aluminum antimonide, (100) slab, a half-occupied layer of Al termination above Sb | r2SCAN+rVV10 | onset of empty surface states below the bulk CB edge: 0.59 eV | direction-averaged surface stress (tensile positive): 0.3 N/m